{"compound": "Au2Sc3Mg3", "space_group": "#189", "method": "HSE06", "lowest zone-center optical phonon frequency (negative if imaginary) [cm^-1]": 46.99}
{"compound": "BaGa4Se7", "space_group": "Pc", "system": "on the r2SCAN+rVV10 structure", "method": "GLLB-SC", "calculated minimum direct band gap [eV]": 2.81, "measured": "band gap 2.64 eV"}
{"compound": "MoVF6", "space_group": "#148", "system": "+0.75% uniaxial strain along [11-20]", "method": "HISS", "maximum site-projected spin moment [μB]": 2.038, "E(ε) − E(0) [meV per atom]": 0.078, "σ (uniaxial, tension positive) [GPa]": 0.263}
{"compound": "ThRh3B", "space_group": "Pm-3m", "method": "r²SCAN", "bulk modulus B [GPa]": 206}
{"compound": "Ir3Ta", "space_group": "#139", "method": "LDA", "DOS within ~0.2 eV of EF [states/eV per atom]": 0.562}
{"compound": "ZrNb2H6", "space_group": "Immm", "method": "r²SCAN", "E_form [eV per atom]": -0.4}
{"compound": "Ru8Sr7O24", "space_group": "#123", "method": "r²SCAN", "E_form [eV per atom]": -1.9}
{"compound": "(100)-oriented Al2CuLiTe4 surface", "space_group": "#82", "method": "the study of adsorption in HSE06+D4 (starting from r²SCAN's structures)", "hydrogen adsorption energy E_ads at the HSE06-D4 level [eV]": 0.30}